crystal & symmetry & theory & remark & result \\
\hline
kotoite-type manganese orthoborate & - & r²SCAN+U & the magnetic order is undecided & largest atomic magnetic moment 4.25 μ_B; saturation magnetic polarisation J$_{s}$ 0.00 T; energy of the lowest non-ferromagnetic order relative to the ferromagnetic state -20 meV per magnetic atom \\
manganese titanium niobium oxide (Mn$_{2}$TiNbO$_{6}$) & R3, rhombohedral & DFT (r2SCAN) & - & largest atomic magnetic moment 4.05 μ_B; saturation magnetic polarisation J$_{s}$ 0.11 T; absolute spin polarisation at the Fermi level 100 %; energy of the lowest non-ferromagnetic order relative to the ferromagnetic state -5 meV per magnetic atom \\